Simulation summary

Calculations on K2BaYSe3Br in P21/m with DFT (r2SCAN) yield a unit cell volume (16 atoms) of 520.0 Å³. Calculations on C9H14Br2N4 in P2_1/m with r2SCAN+rVV10 yield a unit cell volume (Z = 2) of 594.5 Å³. Calculations on In3AlP3Sb in Cm with PET-OMat-S+D3(BJ) (machine-learned potential) yield a unit cell volume (16 atoms) of 417.0 Å³. With DFT-PBEsol, we obtain for ordered K0.5Na0.5NO2 in P-1 a unit cell volume (8 atoms) of 124.6 Å³.